Calculated properties

GeSnSe (Ge fraction 0.896) (Pnma, orthorhombic), substitutionally disordered alloy by HSE06 → computed fundamental gap including spin–orbit effects 1.37 eV, computed bowing parameter b of the energy gap 0.01 eV